First-principles data

Within r2SCAN, WPd2 (Immm) is found to have a unit cell volume (Z = 2) of 89.39 Å³.

Within r2SCANh, Sn<sub>3</sub>CoAg<sub>8</sub>Te<sub>4</sub>S<sub>8</sub> (Fmm2, #42) is found to have a unit cell volume of 2522 Å³ and a number of atoms in the cell of 96.

AlBP2 (P-4m2) was studied in PET-OMat-S (machine-learned potential), where its unit cell volume equals 64.17 Å³ and its number of atoms in the cell equals 4.

GaAl<sub>5</sub>IrCa (P4mm, #99) was studied in SevenNet-0 (machine-learned potential), where its cell volume V (8 atoms) equals 154.6 Å³.

In2PSb (P4/mmm) was studied in SevenNet-0 (machine-learned potential), where its cell volume V equals 99.85 Å³ and its number of formula units Z equals 1.

InGaAlSb3 (Pm) was studied in PBEsol, where its unit cell volume (Z = 2) equals 368.8 Å³.

Within PBEsol, HfSi<sub>5</sub>C<sub>3</sub>Ge<sub>3</sub> (P3m1, #156) is found to have a conventional cell volume of 174.3 Å³ and a number of formula units Z of 1.

Within rSCAN, Ga<sub>2</sub>Au<sub>2</sub>Ba (P4/nmm, #129) is found to have a cell volume of 228.3 Å³ and a number of atoms in the cell of 10.

K<sub>3</sub>NbO<sub>8</sub> (I-42m, #121) was studied in r2SCAN, where its volume of the unit cell equals 359.8 Å³ and its number of formula units Z equals 2.

Nb<sub>2</sub>Ta<sub>2</sub>SrO<sub>6</sub> (P4/mmm, #123) was studied in r2SCAN, where its unit cell volume (11 atoms) equals 139.8 Å³.

Within HSE06, Al<sub>4</sub>GaSc<sub>3</sub>N<sub>8</sub> (Cm, #8) is found to have a volume of the unit cell of 380.2 Å³, a number of atoms in the cell of 32 and a volume per atom of 11.88 Å³.

Within rev-vdW-DF2, GaAlBa<sub>4</sub>Te<sub>8</sub> (Pm, #6) is found to have a unit cell volume of 520.6 Å³ and a number of formula units Z of 1.

Within PBE, Ti<sub>3</sub>B<sub>2</sub>N<sub>2</sub> (R-3m, #166) is found to have a unit-cell volume (hexagonal axes, Z = 3) of 192.2 Å³.

Within PBEsol, NiPt<sub>3</sub>CoFe<sub>3</sub> (P2/m, #10) is found to have a cell volume V (Z = 1) of 101.7 Å³.

Within r2SCAN+rVV10, CuSnCd<sub>2</sub>O<sub>4</sub> (Imm2, #44) is found to have a unit cell volume (Z = 2) of 236.7 Å³.

Within PBEsol, Al<sub>3</sub>CoFe<sub>5</sub>Si<sub>3</sub> (Imm2, #44) is found to have a cell volume (Z = 2) of 255.7 Å³.

ScY<sub>5</sub>N<sub>6</sub> (C2/m, #12) was studied in PBEsol, where its volume of the unit cell equals 331.2 Å³ and its number of formula units Z equals 2.

Ta<sub>4</sub>Cu<sub>2</sub>O<sub>11</sub> (P2<sub>1</sub>/c, #14) was studied in r2SCAN+U, where its unit-cell volume equals 833.7 Å³ and its number of formula units Z equals 4.

Within PBE, Ni<sub>2</sub>SrAs<sub>2</sub> (I4/mmm, #139) is found to have a unit cell volume (10 atoms) of 184.2 Å³.

Within PBEsol, Al<sub>8</sub>GaInAs<sub>4</sub>Sb<sub>6</sub> (Pm, #6) is found to have a conventional cell volume of 542.4 Å³ and a number of formula units Z of 1.

Zn2Ga2O5 (R3m) was studied in LDA, where its unit cell volume (hexagonal axes, 27 atoms) equals 287.0 Å³ and its volume per atom equals 10.63 Å³.

MgSeO<sub>4</sub> (I-4, #82) was studied in BLYP, where its cell volume V (12 atoms) equals 229.0 Å³.

Be<sub>3</sub>CdS<sub>3</sub>Se (Pmm2, #25) was studied in PBEsol, where its conventional cell volume (Z = 1) equals 137.2 Å³.

SnPdZr (F-43m, #216) was studied in r2SCAN, where its volume of the unit cell equals 257.2 Å³ and its number of formula units Z equals 4.

ottemannite (Sn<sub>2</sub>S<sub>3</sub>) was studied in PET-MAD-S 1.6 (machine-learned potential), where its cell volume (Z = 4) equals 493.4 Å³.

Within PBE, NbTa<sub>5</sub>N<sub>6</sub> (Cm, #8) is found to have a volume of the unit cell of 277.3 Å³ and a number of atoms in the cell of 24.

Cu<sub>2</sub>GeTeS<sub>2</sub> (Cc, #9) was studied in r2SCAN, where its conventional cell volume equals 500.2 Å³ and its number of atoms in the cell equals 24.

TaTi3Si4 (Pmmm) was studied in PET-OMat-S (machine-learned potential), where its cell volume (Z = 1) equals 120.3 Å³ and its volume per atom equals 15.03 Å³.

Within PBEsol, Cd<sub>4</sub>SnSeTe<sub>4</sub> (Fmmm, #69) is found to have a conventional cell volume of 1071 Å³ and a number of formula units Z of 4.

VAlO<sub>4</sub> (C2/m, #12) was studied in AM05, where its volume of the unit cell equals 256.9 Å³ and its number of formula units Z equals 4.

Within r2SCAN, Fe<sub>2</sub>ThGeC (P6<sub>3</sub>/mmc, #194) is found to have a volume of the conventional unit cell (Z = 2) of 161.5 Å³.

BiSb<sub>3</sub>Se<sub>4</sub>Te<sub>2</sub> (R3m, #160) was studied in LDA, where its cell volume (hexagonal axes) equals 832.0 Å³ and its number of formula units Z equals 3.